First-principles data

Within r2SCAN, the 6H-SiC(000-1)/VB interface is found to have an interfacial energy σ of 3.14 J m⁻².
Within r2SCAN, V3Pd on Ga2AsP(001) is found to have an interfacial energy σ of 0.14 J m⁻².
Within r2SCAN, the SiGe(100)/HfAl3 interface is found to have an interfacial energy σ of 0.76 J m⁻².
the CdSe(10-10)/ScGe interface was studied in r2SCAN, where its interfacial energy σ equals -1.47 J m⁻².
Within r2SCAN, the Si(100)/NiSi2 interface, with segregated P is found to have an interfacial energy σ of 0.54 J m⁻².
Within r2SCAN, V3Ir on F-terminated diamond(001) is found to have an interfacial energy σ of -1.15 J m⁻².
the ZnO(000-1)/NbIr3 interface was studied in r2SCAN, where its interfacial energy σ equals 1.79 J m⁻².
GdB6 on Si(001) was studied in r2SCAN, where its interfacial energy σ equals 1.31 J m⁻².
IrSi on BeTe(110) was studied in r2SCAN, where its interfacial energy σ equals 1.55 J m⁻².
Within r2SCAN, the GaN(000-1)/Hf interface is found to have an interfacial energy σ of -4.46 J m⁻².
the Ga2AsSb(001)/Cu interface was studied in r2SCAN, where its interfacial energy σ equals 0.81 J m⁻².
YRh on GaSb(110) was studied in r2SCAN, where its interfacial energy σ equals -0.34 J m⁻².
the c-BN(001)/Pt2Si interface was studied in r2SCAN, where its interfacial energy σ equals 4.25 J m⁻².
Within r2SCAN, Mo2S3 on SiGe(001) is found to have an interfacial energy σ of 0.50 J m⁻².
the InGaAs2(110)/Be5Au interface was studied in r2SCAN, where its interfacial energy σ equals 0.89 J m⁻².
the AlN(000-1)/ZrOs interface was studied in r2SCAN, where its interfacial energy σ equals 2.43 J m⁻².
the 6H-SiC(000-1)/Ti3Sb interface was studied in r2SCAN, where its interfacial energy σ equals 0.94 J m⁻².
Within r2SCAN, the 6H-SiC(000-1)/IrSi interface is found to have an interfacial energy σ of 1.57 J m⁻².
Within r2SCAN, the Si(100)/Y5Si3 interface, with segregated C is found to have an interfacial energy σ of 0.29 J m⁻².
the Si(100)/Ni2Si interface, with segregated Cl was studied in r2SCAN, where its interfacial energy σ equals 1.13 J m⁻².
Within r2SCAN, the Cd2SeTe(001)/HfW2 interface is found to have an interfacial energy σ of 0.84 J m⁻².
Within r2SCAN, the AlSb(001)/Hf5Sn3 interface is found to have an interfacial energy σ of 0.59 J m⁻².
the InAlP2(110)/ErGa3 interface was studied in r2SCAN, where its interfacial energy σ equals 0.09 J m⁻².
the Si(110)/Hf5Si3 interface, with segregated Cl was studied in r2SCAN, where its interfacial energy σ equals 0.82 J m⁻².
Within r2SCAN, GdSi on Ge(110) is found to have an interfacial energy σ of -0.342 J m⁻².
Na on InGaAs2(001) was studied in r2SCAN, where its interfacial energy σ equals -0.75 J m⁻².
Within r2SCAN, TiSi on InGaAs2(001) is found to have an interfacial energy σ of 0.728 J m⁻².
Within r2SCAN, the AlAs(001)/Zr5Si3 interface is found to have an interfacial energy σ of 0.59 J m⁻².
the InAlP2(001)/WRh3 interface was studied in r2SCAN, where its interfacial energy σ equals 0.15 J m⁻².
the CdS(000-1)/Ti3Pt interface was studied in r2SCAN, where its interfacial energy σ equals -0.97 J m⁻².
WP2 on 6H-SiC(0001) was studied in r2SCAN, where its interfacial energy σ equals 1.49 J m⁻².
Within r2SCAN, CoSi2 on Si(111), with segregated Y is found to have an interfacial energy σ of 0.42 J m⁻².